Sc4AgZn3 (space group P4/mmm) by DFT (r2SCAN) => interband ε2 at 3 eV 9.9, interband ε2 at 5 eV 7.8
half-Heusler ScAuSn (space group F-43m), Au-on-Sc antisite by r2SCAN with HSE06 band edges => E(0/-) - E_VBM 0.03 eV, E_CBM - E(0/-) 0.28 eV, E(-/2-) - E_VBM 0.11 eV, E_CBM - E(-/2-) 0.20 eV
RbDyS2 (space group R-3m) by r2SCAN+rVV10 => electron effective mass for density of states calculations 1.3 m0, effective conduction band density of states (300 K) 3.8e+19 cm^-3, E_CB2 − E_CB1 2.71 eV, hole mass 0.86 m0, mh* (DOS) 1.8 m0, effective valence band density of states (300 K) 5.8e+19 cm^-3
Zr2BeGeTe (space group P-6m2) by r2SCAN+rVV10 => elastic shear modulus 87 GPa, modulus of elasticity in tension 210 GPa
Pb(OH)Cl(100) slab (space group Pnma), terminated by PbH over O by DFT (r2SCAN) => surface energy 0.21 J m-2
Pt2Ag3(101) slab (space group I4/mmm), 5.5 Å thick film by HSE12 => theoretical band-gap energy 0.00 eV
KEr(SO4)2 (space group P2_1/c) by r2SCAN shifted to the HSE06 gap => long-wavelength limit of the optical refractive index n∞ 1.63, high-frequency dielectric constant ε∞ 2.66, RI at 589 nm 1.64, optical anisotropy Δn in the long-wavelength limit 0.021, refractive-index anisotropy at 589 nm 0.022, Abbe number 79
HoRu2SiC (space group Cmcm) by DFT (r2SCAN) => single-crystal elastic constant C44 67.8 GPa, single-crystal elastic constant C55 112 GPa, single-crystal elastic constant C66 80.4 GPa
K3OsH7 (space group Fmm2) by DFT (r2SCAN) => ⟨V_Bader⟩(K) 21.2 Å3, ⟨V_Bader⟩(Os) 19.6 Å3, ⟨V_Bader⟩(H) 9.5 Å3
Sc5Co4Si (space group P4/mmm) by DFT (PBEsol) => θD from elastic constants 415.1 K
Mg3Au7 (space group C2/m) by DFT (r2SCAN) => interband ε2 at 3 eV 6.1, interband ε2 at 5 eV 4.3
Sn3IrS8 (space group C2/m), calculated at 600 K by r2SCAN+rVV10 => median mean free path of heat carriers 27 nm, κ-weighted median phonon speed 2.9 km/s, median relaxation time τ of the heat carriers 8.9 ps